orthorhombic Al₅Sb₃Se₃ [Pmm2, no. 25] by PET-MAD-S 1.6 (machine-learned potential) -> conventional cell volume (Z = 1) 312.8 Å³
tetragonal Cd₂STe [P-4m2, no. 115] by PET-OMat-S+D3(BJ) (machine-learned potential) -> conventional cell volume (4 atoms) 118.9 Å³
CoBiS [Pmn21] by r2SCAN+rVV10 -> conventional cell volume (6 atoms) 107.9 Å³
monoclinic Ag₃NiNbO₅ [C2/m, no. 12] by r2SCAN+U -> conventional cell volume 499.6 Å³, number of atoms in the cell 40
orthorhombic TiIr₅ [Cmmm, no. 65] by DFT-PBEsol -> conventional cell volume (12 atoms) 168.9 Å³, volume per atom 14.08 Å³
rhombohedral Zn₂HfGeO₆ [R3, no. 146] by MACE-MPA-0+D3(BJ) (machine-learned potential) -> conventional cell volume (hexagonal axes, 30 atoms) 321.1 Å³, volume per atom 10.70 Å³
tetragonal MnZn₂Ga₂P₄ [P-42₁m, no. 113] by r2SCAN+rVV10 -> conventional cell volume (Z = 2) 336.6 Å³
rhombohedral Mo₂AuC [R-3m, no. 166] by DFT-HSE06 -> conventional cell volume (hexagonal axes, Z = 3) 165.1 Å³
rhombohedral KRbSn₂O₃ [R-3m, no. 166] by DFT-r2SCAN -> conventional cell volume (hexagonal axes) 468.4 Å³, number of atoms in the cell 21
trigonal Hf₂S₂SeTe [P3m1, no. 156] by DFT (LDA) -> conventional cell volume 137.6 Å³, number of atoms in the cell 6, volume per atom 22.94 Å³
tetragonal K₂NaNbSe₄ [I-42m, no. 121] by r2SCAN+rVV10 -> conventional cell volume 464.3 Å³, number of formula units Z 2
tetragonal Sb₃O₄I [P4/mmm, no. 123] by MACE-MPA-0 (machine-learned potential) -> conventional cell volume 144.7 Å³, number of formula units Z 1, volume per atom 18.08 Å³
trigonal AgCaScF₆ [P3, no. 143] by vdW-DF2 -> conventional cell volume (Z = 1) 114.4 Å³, volume per atom 12.71 Å³
cubic Rb₂NaBiF₆ [Fm-3m, no. 225] by DFT-r2SCAN -> conventional cell volume 724.8 Å³, number of formula units Z 4
triclinic vanadium pentoxide [P-1, no. 2] by PET-OMat-S+D3(BJ) (machine-learned potential) -> conventional cell volume 185.3 Å³, number of formula units Z 2
tetragonal CuAgSn [P4/nmm, no. 129] by DFT (LDA) -> conventional cell volume (Z = 2) 111.1 Å³